Calculated properties

formula, symmetry, case, theory, remark, result
ordered In0.75Al0.25As, Pmm2, -, GW (G0W0@HSE06), -, calculated energy gap 1.00 eV
Sr2Pd6AsTe, Pmmn, -, r2SCAN meta-GGA, -, Sr 4d partial density of states at the Fermi level per eV per Sr atom 0.24; Pd 4d partial density of states at the Fermi level per eV per Pd atom 0.22; As 4s partial density of states at the Fermi level per eV per As atom 0.034; As 4p partial density of states at the Fermi level per eV per As atom 0.34; Te 5s partial density of states at the Fermi level per eV per Te atom 0.049; Te 5p partial density of states at the Fermi level per eV per Te atom 0.32
Ta4AgPd5, Cmmm, -, r²SCAN+rVV10, -, density of states within about 0.2 eV of the Fermi energy 0.583 states/eV per atom
ZnAl2Se2S2, Pm, -, r2SCAN meta-GGA, -, Bader volume averaged over Zn sites 14.0 Å^3; Bader volume averaged over Al sites 5.8 Å^3; Bader volume averaged over Se sites 33.8 Å^3; Bader volume averaged over S sites 34.0 Å^3
Sr2Pt4Ge3P, P-4m2, -, r2SCAN meta-GGA, -, worst-axis resistivity scaling figure of merit ρ0 × λ 81.2 ×10⁻¹⁶ Ω m²
RbSr4(BO3)3, Ama2, p-type carriers, r²SCAN + SOC, "The holes are so heavy that they may hop rather than move in bands, which the calculation assumes", maximum PF/τ at 300 K 4.2 ×10¹⁰ W/(m K² s); maximum PF/τ at 600 K 3.5 ×10¹⁰ W/(m K² s); maximum PF/τ at 900 K 3.0 ×10¹⁰ W/(m K² s)
RhIr2Zn5, I4/mmm, -, r2SCAN meta-GGA, -, unscreened Drude plasma energy 4.67 eV; minimum Drude plasma frequency over polarization directions 3.84 eV; lowest plasmon energy 14.12 eV; LSPR quality factor −ε′/ε″ (λ = 633 nm) 0.11; total solar absorptance of an opaque surface 38 %; visible light transmittance of a 10 nm film 22 %
La4CoO8, Cmmm, -, r²SCAN+U, -, Weiss temperature θW 8.0 K
Se0.7Ge0.3 glass, -, -, r²SCAN+rVV10, a learned potential made the glass, harmonic vibrational heat capacity per unit mass at 500 K 0.316 J g⁻¹ K⁻¹; harmonic vibrational heat capacity per unit mass at 600 K 0.319 J g⁻¹ K⁻¹
Y2VGa6, P-3m1, -, r2SCAN meta-GGA, -, Y 4d partial density of states at the Fermi level per eV per Y atom 0.38; V 3d partial density of states at the Fermi level per eV per V atom 0.95; Ga 4s partial density of states at the Fermi level per eV per Ga atom 0.028; Ga 4p partial density of states at the Fermi level per eV per Ga atom 0.19
TaNbO4, C2/m, -, r²SCAN shifted to the HSE06 gap, -, zero-frequency electronic refractive index 2.87; electronic dielectric constant 8.24; index of refraction n for 589 nm light 2.62; long-wavelength Δn 0.465; birefringence Δn at 589 nm 1.519; optical absorption edge at 1 μm⁻¹ (direct transitions only) 1.15 eV
Mg3La4Ag, P4/mmm, -, r2SCAN meta-GGA, -, lattice constant a 3.955 Å; c-axis length 15.58 Å